Calculated properties

Ti$_3$NbB$_4$ (space group Amm2, No. 38) / DFT-r2SCAN / energy above the convex hull: 1 meV atom⁻¹ / cohesive energy E$_c$: 6.54 eV atom⁻¹ / total density of states (TDOS) at E$_F$: 0.45 per eV per atom / bare Sommerfeld coefficient: 8.40 mJ/(mol K²) / mass density: 5.38 g/cm^3